First-principles data

crystal & space group & functional & cell volume [Å³] & number of formula units Z \\
\hline
CsBi2Br7 & Pnma & HSEsol & 1423 & 4 \\